DFT results

At the r2SCAN with hybrid band edges level, Si$_{0.8}$Zr$_{0.2}$O$_{2}$ on top of 4H-SiC (remark: a learned potential made the glass; this method failed a lab check: barrier for electrons) shows a CBO (Si$_{0.8}$Zr$_{0.2}$O$_{2}$ minus 4H-SiC) of 2.703 eV. According to r2SCAN+rVV10 with HSE06 band edges, a Cu(100)/SrPo(100) stack (remark: this method failed a lab check: a barrier's change between two metals on one substrate) has an n-type Schottky barrier of 0.562 eV and a p-type Schottky barrier of 0.930 eV. According to r2SCAN+rVV10 with HSE06 band edges, a Fe(110)/rock salt-structured MgO(001) stack has an n-type Schottky barrier of 3.23 eV. When Fe on MgO is measured, the Schottky barrier for electrons is 3.83 eV (from measured valence offset and MgO gap 7.83 eV, XPS core-level). According to r2SCAN with HSE06 band edges, PtSi/Si(110), with In segregation (remark: this method failed a lab check: a barrier's change on adding atoms) has an n-type Schottky barrier of 0.654 eV and a p-type Schottky barrier of 0.465 eV. According to r2SCAN with HSE06 band edges, CaAl$_{2}$/β-Ga$_{2}$O$_{3}$(100) (remark: this method failed its lab check) has an n-type Schottky barrier of 0.07 eV and a p-type Schottky barrier of 4.12 eV. According to r2SCAN+rVV10 with HSE06 band edges, a CuS$_{2}$(110)/HgCdTe$_{2}$(100) [zincblende (110)] stack (remark: this method failed a lab check: a barrier's change between two metals on one substrate) has an n-type Schottky barrier of -0.04 eV and a p-type Schottky barrier of 0.47 eV. At the r2SCAN with HSE06 band edges level, YGa/diamond(110) (remark: this method failed its lab check) shows an n-type Schottky barrier of 4.44 eV and a p-type Schottky barrier of 0.86 eV. At the r2SCAN+rVV10 with HSE06 band edges level, a LaPb$_{3}$(110)/BAs(110) stack, coincidence cell 3 (remark: this method failed a lab check: a barrier's change between two metals on one substrate) shows an n-type Schottky barrier of 1.35 eV and a p-type Schottky barrier of 0.409 eV.